First-principles data

Task: estimate the PBEsol result for CaAg2GeS4 [I-42m, #121] (uniaxially strained by -1% along [001]).
Answer: V/N 20.7 Å³/atom

Task: estimate the r2SCAN+rVV10 result for Cd3TeS2 [P3m1].
Answer: V/N 28.0 Å³/atom